Calculated properties

formula & symmetry & method & result \\
\hline
tetragonal Nb$_{5}$Ge$_{3}$ & - & MACE-MPA-0 (machine-learned potential) & unit cell volume 539.1 Å³; number of atoms in the cell 32 \\
MoTiB$_{3}$ & No. 63 & r2SCAN & cell volume V 184.2 Å³; number of atoms in the cell 20; volume per atom 9.210 Å³ \\